formula & symmetry & case & method & result \\
\hline
W$_{2}$Ge$_{3}$ & I4/mmm & - & HSE06 & lowest optical-branch frequency at the BZ center (negative for an imaginary mode) 82.47 1/cm \\
Li$_{2}$InGaSe$_{4}$ & I$\bar{4}$ & ε_[001] = +3%, uniaxial & r2SCAN & lowest optical-branch frequency at the BZ center (negative for an imaginary mode) 69.05 1/cm; mean electronic dielectric constant ε$_{∞}$ 5.377; static refractive index n(0) averaged over directions 2.319; Δn (n$_{e}$ − n$_{o}$) 0.104 \\